* trigonal CaIn5N2 (calcium indium nitride) [P-3m1], wavelength: 633, thickness: 10: r2SCAN+rVV10 b* component in CIE L*a*b* color space 6, metric chroma (C*) 6, α_sol (flat surface) 25 %, visible light transmission (VLT) at 10 nm film thickness 27 %, bandwidth of hyperbolic dispersion 0.13 eV, polarization-dependent reflectance difference (633 nm) 18 points
* tetragonal Sc2TiIrPt2 intermetallic [P4mm], wavelength: 633, thickness: 10: PBEsol b* component in CIE L*a*b* color space 5, metric chroma (C*) 8, α_sol (flat surface) 41 %, visible light transmission (VLT) at 10 nm film thickness 38 %, bandwidth of hyperbolic dispersion 0.00 eV, polarization-dependent reflectance difference (633 nm) 7 points
* CsAu3 [R-3m], wavelength: 633, thickness: 10: PBEsol b* component in CIE L*a*b* color space 8, metric chroma (C*) 10, α_sol (flat surface) 42 %, bandwidth of hyperbolic dispersion 1.72 eV, polarization-dependent reflectance difference (633 nm) 56 points
* cubic Sc3MgZr4Pt8 intermetallic [Pm-3m], wavelength: 633, thickness: 10: PBEsol b* component in CIE L*a*b* color space 26, metric chroma (C*) 26, α_sol (flat surface) 38 %, visible light transmission (VLT) at 10 nm film thickness 47 %, bandwidth of hyperbolic dispersion 0.00 eV, polarization-dependent reflectance difference (633 nm) 0 points
* tetragonal BaPd2Te2 (barium palladium telluride) [I4/mmm], wavelength: 633, thickness: 10: PBE b* component in CIE L*a*b* color space -3, metric chroma (C*) 3, α_sol (flat surface) 53 %, luminous transmittance T_lum at a film thickness of 10 nm 46 %, bandwidth of hyperbolic dispersion 0.33 eV
* rhombohedral Hf2Sc2N2S3 [R-3m], wavelength: 633, thickness: 10: r2SCAN b* component in CIE L*a*b* color space 25, metric chroma (C*) 25, α_sol (flat surface) 60 %, visible light transmission (VLT) at 10 nm film thickness 65 %, bandwidth of hyperbolic dispersion 0.92 eV, polarization-dependent reflectance difference (633 nm) 32 points